Computed values

We ran r2SCAN+U on the zinc iron chromium oxide Zn2Fe3CrO8 (R-3m) and found that its volume of the unit cell (hexagonal axes, 42 atoms) is 447.3 Å³.